* Pt2GeO6 (space group C2/m, No. 12), p-type carriers: HSE06 with spin–orbit coupling S at carrier concentration 1e+18 cm⁻³ and T = 600 K 783 μV/K, S at carrier concentration 1e+19 cm⁻³ and T = 600 K 584 μV/K, S at carrier concentration 1e+20 cm⁻³ and T = 600 K 386 μV/K, S at carrier concentration 1e+21 cm⁻³ and T = 600 K 194 μV/K
* SiSeS (space group C2/m, No. 12), CB electrons: HSE06 with spin–orbit coupling S at carrier concentration 1e+18 cm⁻³ and T = 600 K -612 μV/K, S at carrier concentration 1e+19 cm⁻³ and T = 600 K -414 μV/K, S at carrier concentration 1e+20 cm⁻³ and T = 600 K -222 μV/K, S at carrier concentration 1e+21 cm⁻³ and T = 600 K -77 μV/K
* Bi2Ge2S5 (space group P-3m1, No. 164), CB electrons: r2SCAN with spin–orbit coupling (remark: The undoped crystal's own electrons and holes change the coefficient by 10 μV/K or more up to 10¹⁹ per cm³ at 600 K and up to 10²⁰ at 900 K, and the second set's often at heavier doping and lower temperature too. Those values, of which some even have their sign reversed, hang on the gap, and on giving electrons and holes the same relaxation time. r2SCAN usually makes a gap too narrow. HSE06 gives these bands a gap of 0.62 eV) S at carrier concentration 1e+19 cm⁻³ and T = 600 K -287 μV/K, S at carrier concentration 1e+20 cm⁻³ and T = 600 K -152 μV/K, S at carrier concentration 1e+21 cm⁻³ and T = 600 K -66 μV/K
* InBF4 (space group Pmn2_1, No. 31), CB electrons: HSE06 with spin–orbit coupling S at carrier concentration 1e+18 cm⁻³ and T = 600 K -676 μV/K, S at carrier concentration 1e+19 cm⁻³ and T = 600 K -478 μV/K, S at carrier concentration 1e+20 cm⁻³ and T = 600 K -285 μV/K, S at carrier concentration 1e+21 cm⁻³ and T = 600 K -117 μV/K
* YWB4 (space group Pbam, No. 55), p-type carriers: HSE06 with spin–orbit coupling S at carrier concentration 1e+18 cm⁻³ and T = 600 K 96 μV/K, S at carrier concentration 1e+19 cm⁻³ and T = 600 K 368 μV/K, S at carrier concentration 1e+20 cm⁻³ and T = 600 K 217 μV/K, S at carrier concentration 1e+21 cm⁻³ and T = 600 K 70 μV/K
* Pr2NCl3 (space group Ibam, No. 72), CB electrons: r2SCAN with spin–orbit coupling S at carrier concentration 1e+18 cm⁻³ and T = 600 K -706 μV/K, S at carrier concentration 1e+19 cm⁻³ and T = 600 K -508 μV/K, S at carrier concentration 1e+20 cm⁻³ and T = 600 K -312 μV/K, S at carrier concentration 1e+21 cm⁻³ and T = 600 K -130 μV/K
* Ba4ZrN4 (space group P-1), electrons: HSE06 with spin–orbit coupling S at carrier concentration 1e+18 cm⁻³ and T = 600 K -598 μV/K, S at carrier concentration 1e+19 cm⁻³ and T = 600 K -400 μV/K, S at carrier concentration 1e+20 cm⁻³ and T = 600 K -208 μV/K, S at carrier concentration 1e+21 cm⁻³ and T = 600 K -54 μV/K
* InSnF3 (space group Cm), holes: r2SCAN with spin–orbit coupling S at carrier concentration 1e+18 cm⁻³ and T = 600 K 570 μV/K, S at carrier concentration 1e+19 cm⁻³ and T = 600 K 373 μV/K, S at carrier concentration 1e+20 cm⁻³ and T = 600 K 186 μV/K, S at carrier concentration 1e+21 cm⁻³ and T = 600 K 59 μV/K
* beta-BBO (BaB2O4), p-type carriers: HSE06 with spin–orbit coupling (remark: The holes are so heavy that they may hop rather than move in bands, which the calculation assumes) S at carrier concentration 1e+18 cm⁻³ and T = 600 K 761 μV/K, S at carrier concentration 1e+19 cm⁻³ and T = 600 K 562 μV/K, S at carrier concentration 1e+20 cm⁻³ and T = 600 K 363 μV/K, S at carrier concentration 1e+21 cm⁻³ and T = 600 K 160 μV/K
* CaGa2As2 (space group R-3m, No. 166), CB electrons: r2SCAN with spin–orbit coupling (remark: The undoped crystal's own electrons and holes change the coefficient by 10 μV/K or more up to 10¹⁸ per cm³ at 300 K, up to 10¹⁹ at 600 K and up to 10¹⁹ at 900 K, and the second set's often at heavier doping and lower temperature too. Those values hang on the gap, and on giving electrons and holes the same relaxation time. r2SCAN usually makes a gap too narrow. HSE06 gives these bands a gap of 0.38 eV) S at carrier concentration 1e+18 cm⁻³ and T = 600 K -37 μV/K, S at carrier concentration 1e+19 cm⁻³ and T = 600 K -264 μV/K, S at carrier concentration 1e+20 cm⁻³ and T = 600 K -162 μV/K, S at carrier concentration 1e+21 cm⁻³ and T = 600 K -77 μV/K
* Lu2MoO6 (space group C2/c), electrons: HSE06 with spin–orbit coupling (remark: The electrons are so heavy that they may hop rather than move in bands, which the calculation assumes) S at carrier concentration 1e+18 cm⁻³ and T = 600 K -745 μV/K, S at carrier concentration 1e+19 cm⁻³ and T = 600 K -547 μV/K, S at carrier concentration 1e+20 cm⁻³ and T = 600 K -348 μV/K, S at carrier concentration 1e+21 cm⁻³ and T = 600 K -151 μV/K
* MgBeS2 (space group I-42d, No. 122), p-type carriers: r2SCAN with spin–orbit coupling S at carrier concentration 1e+18 cm⁻³ and T = 600 K 725 μV/K, S at carrier concentration 1e+19 cm⁻³ and T = 600 K 527 μV/K, S at carrier concentration 1e+20 cm⁻³ and T = 600 K 333 μV/K, S at carrier concentration 1e+21 cm⁻³ and T = 600 K 159 μV/K
* uklonskovite (NaMg(SO4)F·2H2O), CB electrons: HSE06 with spin–orbit coupling S at carrier concentration 1e+18 cm⁻³ and T = 600 K -499 μV/K, S at carrier concentration 1e+19 cm⁻³ and T = 600 K -303 μV/K, S at carrier concentration 1e+20 cm⁻³ and T = 600 K -128 μV/K
* Cd2As3I (space group C2/c, No. 15), CB electrons: r2SCAN with spin–orbit coupling S at carrier concentration 1e+18 cm⁻³ and T = 600 K -508 μV/K, S at carrier concentration 1e+19 cm⁻³ and T = 600 K -314 μV/K, S at carrier concentration 1e+20 cm⁻³ and T = 600 K -147 μV/K, S at carrier concentration 1e+21 cm⁻³ and T = 600 K -50 μV/K
* CaZn3(CO3)4 (space group R32, No. 155), p-type carriers: r2SCAN with spin–orbit coupling S at carrier concentration 1e+18 cm⁻³ and T = 600 K 762 μV/K, S at carrier concentration 1e+19 cm⁻³ and T = 600 K 564 μV/K, S at carrier concentration 1e+20 cm⁻³ and T = 600 K 367 μV/K, S at carrier concentration 1e+21 cm⁻³ and T = 600 K 179 μV/K
* LiNb3O8 (space group Cmcm), holes: HSE06 with spin–orbit coupling (remark: The holes are so heavy that they may hop rather than move in bands, which the calculation assumes) S at carrier concentration 1e+18 cm⁻³ and T = 600 K 789 μV/K, S at carrier concentration 1e+19 cm⁻³ and T = 600 K 591 μV/K, S at carrier concentration 1e+20 cm⁻³ and T = 600 K 392 μV/K, S at carrier concentration 1e+21 cm⁻³ and T = 600 K 193 μV/K